Task: estimate the PET-MAD-S 1.6 (machine-learned potential) result for Cu₃YAsP (No. 156) (1:1 superlattice).
Answer: highest zone-centre vibration of the computed cell 263.1 cm⁻¹

Task: estimate the rVV10 result for Tl₄H₄TeSe₃ (No. 1) (remark: doubtful: the cell may not be fully relaxed).
Answer: highest zone-centre vibration of the computed cell 4233 cm⁻¹

Task: estimate the DFT (r2SCAN) result for zinc metagermanate ilmenite.
Answer: highest zone-centre vibration of the computed cell 708.0 cm⁻¹

Q: What does DFT (r2SCAN) give for Sn₅S₂Se₃ (No. 71)?
A: The highest zone-centre vibration of the computed cell is 186.3 cm⁻¹.

Task: estimate the SevenNet-l3i5 (machine-learned potential) result for Hf4Ta4Mn3Ru5 (P-43m).
Answer: highest zone-centre vibration of the computed cell 194.5 cm⁻¹ and energy of mixing from HfTaMn2 and HfTaRu2 in the Fm-3m structure -47.24 meV/atom

Q: What does hybrid DFT (HSE06) give for SnVO₄ (No. 109)?
A: The highest zone-centre vibration of the computed cell is 814.4 cm⁻¹ and the largest spin moment on one atom is 0.884 μB.

Task: estimate the DFT (r2SCAN) result for GaTlCl₂F₄ (No. 12).
Answer: highest zone-centre vibration of the computed cell 516.9 cm⁻¹

Q: What does MACE-MPA-0 (machine-learned potential) give for Cu₂TlKBr₄ (No. 23)?
A: The highest zone-centre vibration of the computed cell is 298.5 cm⁻¹.

Q: What does PET-MAD-S 1.6 (machine-learned potential) give for TiZrGeSi₃ (No. 5)?
A: The highest zone-centre vibration of the computed cell is 385.2 cm⁻¹.

Task: estimate the DFT (r2SCAN) result for Ag4SiGeSe5S (Cm).
Answer: highest zone-centre vibration of the computed cell 448.8 cm⁻¹ and energy of mixing from Ag4SiGeSe6 and Ag4SiGeS6 in the Cm structure 12.84 meV/atom